DFT results

HSE06+BSE run on ordered Mg0.75Zn0.25O (space group Cmmm, orthorhombic), +1.2% biaxial strain in the (001) plane finished: refractive index n at 589 nm with electron-hole interaction = 1.909